First-principles data

Pd<sub>4</sub>Sc<sub>5</sub>Si<sub>6</sub> in Immm by r2SCAN => mean Bader charge (Sc) 1.58 e, mean Bader charge (Pd) -1.04 e, mean Bader charge (Si) -0.62 e
Zn<sub>6</sub>Sr<sub>5</sub> in Cmmm by r2SCAN => mean Bader charge (Sr) 1.25 e, mean Bader charge (Zn) -1.05 e
InPtY<sub>4</sub> in F-43m by r2SCAN => mean Bader charge (Y) 1.21 e, mean Bader charge (Pt) -2.94 e, mean Bader charge (In) -1.76 e
InTaVO6 in C2/c by r2SCAN+U => mean Bader charge (In) 2.07 e, mean Bader charge (Ta) 3.01 e, mean Bader charge (V) 2.22 e, mean Bader charge (O) -1.22 e
GaTaRh<sub>2</sub> in I4/mmm by r2SCAN => mean Bader charge (Rh) -0.85 e, mean Bader charge (Ta) 1.46 e, mean Bader charge (Ga) 0.24 e
quasi-skutterudite Sn<sub>13</sub>Ir<sub>4</sub>Ca<sub>3</sub> by r2SCAN => mean Bader charge (Ca) 1.41 e, mean Bader charge (Ir) -1.43 e, mean Bader charge (Sn) 0.12 e
CdHgCl<sub>2</sub> in R-3m by r2SCAN+rVV10 => mean Bader charge (Hg) 0.02 e, mean Bader charge (Cd) 1.20 e, mean Bader charge (Cl) -0.61 e
MgSrBaSe<sub>3</sub> in Pnma by r2SCAN+rVV10 => mean Bader charge (Ba) 1.45 e, mean Bader charge (Sr) 1.53 e, mean Bader charge (Mg) 1.64 e, mean Bader charge (Se) -1.54 e
Sn<sub>3</sub>Ga<sub>3</sub>La<sub>2</sub> in Pmmm by r2SCAN => mean Bader charge (La) 1.31 e, mean Bader charge (Ga) -0.38 e, mean Bader charge (Sn) -0.50 e
YLaAs in I4/mmm by r2SCAN+rVV10 => mean Bader charge (La) 0.43 e, mean Bader charge (Y) 1.56 e, mean Bader charge (As) -1.99 e
Ta3PdAg in I4mm by r2SCAN => mean Bader charge (Ta) 0.45 e, mean Bader charge (Pd) -0.85 e, mean Bader charge (Ag) -0.52 e
InPt<sub>7</sub>Pd<sub>4</sub> in P-1 by r2SCAN => mean Bader charge (Pd) 0.08 e, mean Bader charge (Pt) -0.20 e, mean Bader charge (In) 1.12 e
La12Pd5In in Immm by r2SCAN => mean Bader charge (La) 0.88 e, mean Bader charge (Pd) -1.72 e, mean Bader charge (In) -1.95 e
PaCa<sub>2</sub>Na<sub>3</sub>S<sub>6</sub> in C2/m by r2SCAN => mean Bader charge (Na) 0.87 e, mean Bader charge (Ca) 1.52 e, mean Bader charge (Pa) 2.37 e, mean Bader charge (S) -1.33 e
C<sub>11</sub>H<sub>14</sub>N<sub>2</sub>O<sub>4</sub> in P-1 by r2SCAN+rVV10 => mean Bader charge (C) 0.16 e, mean Bader charge (H) 0.12 e, mean Bader charge (O) -0.75 e, mean Bader charge (N) -0.19 e
BiSnPd<sub>4</sub>Mg<sub>2</sub> in R-3m by r2SCAN => mean Bader charge (Mg) 1.61 e, mean Bader charge (Pd) -0.92 e, mean Bader charge (Sn) 0.41 e, mean Bader charge (Bi) 0.04 e
RuRh5Pt2 in I4/mmm by r2SCAN => mean Bader charge (Ru) 0.26 e, mean Bader charge (Rh) 0.04 e, mean Bader charge (Pt) -0.23 e
heteromorphite (Pb<sub>7</sub>Sb<sub>8</sub>S<sub>19</sub>) by r2SCAN+rVV10 => mean Bader charge (Pb) 1.10 e, mean Bader charge (Sb) 1.22 e, mean Bader charge (S) -0.92 e
C16H19NO3S in P21 by r2SCAN+rVV10 => mean Bader charge (C) 0.08 e, mean Bader charge (H) 0.05 e, mean Bader charge (O) -1.33 e, mean Bader charge (N) -1.38 e, mean Bader charge (S) 3.19 e
C15H16N2O3 in P-1 by r2SCAN+rVV10 => mean Bader charge (C) 0.34 e, mean Bader charge (H) 0.07 e, mean Bader charge (O) -1.23 e, mean Bader charge (N) -1.32 e
Tl2(SeO3)3 in P21/c by r2SCAN+rVV10 => mean Bader charge (Tl) 1.74 e, mean Bader charge (Se) 2.09 e, mean Bader charge (O) -1.08 e
Pt<sub>2</sub>Rh<sub>5</sub>Ni<sub>2</sub> in C2/m by r2SCAN => mean Bader charge (Ni) 0.34 e, mean Bader charge (Rh) 0.02 e, mean Bader charge (Pt) -0.39 e
PtZrSi<sub>3</sub> in P2/m by r2SCAN => mean Bader charge (Zr) 1.62 e, mean Bader charge (Pt) -2.45 e, mean Bader charge (Si) 0.28 e
Pd<sub>4</sub>TaMg in C2/m by r2SCAN => mean Bader charge (Mg) 1.59 e, mean Bader charge (Ta) 1.36 e, mean Bader charge (Pd) -0.74 e
Ti8WBi2 in C2/m by r2SCAN => mean Bader charge (Ti) 0.71 e, mean Bader charge (W) -2.51 e, mean Bader charge (Bi) -1.58 e
Al<sub>16</sub>Zn<sub>13</sub> in I-43m by r2SCAN => mean Bader charge (Zn) -0.46 e, mean Bader charge (Al) 0.37 e
PtSrAs<sub>2</sub> in P2/m by r2SCAN => mean Bader charge (Sr) 1.45 e, mean Bader charge (Pt) -0.67 e, mean Bader charge (As) -0.39 e
ScCu<sub>2</sub>LaO<sub>2</sub>Se<sub>2</sub> in P4mm by r2SCAN => mean Bader charge (La) 1.99 e, mean Bader charge (Cu) 0.35 e, mean Bader charge (Sc) 2.05 e, mean Bader charge (O) -1.35 e, mean Bader charge (Se) -1.03 e
MnZn<sub>2</sub>CaF<sub>8</sub> in I-4 by r2SCAN+U => mean Bader charge (Ca) 1.70 e, mean Bader charge (Zn) 1.50 e, mean Bader charge (Mn) 1.69 e, mean Bader charge (F) -0.80 e
Th6PdSb2 in P-62m by r2SCAN+rVV10 => mean Bader charge (Th) 0.83 e, mean Bader charge (Pd) -1.81 e, mean Bader charge (Sb) -1.60 e
Ca4Au5Ga3 in Cm by r2SCAN => mean Bader charge (Ca) 1.43 e, mean Bader charge (Au) -1.10 e, mean Bader charge (Ga) -0.07 e
Zn<sub>2</sub>Pt<sub>3</sub>Ti<sub>2</sub> in R-3m by r2SCAN => mean Bader charge (Ti) 1.61 e, mean Bader charge (Pt) -1.32 e, mean Bader charge (Zn) 0.37 e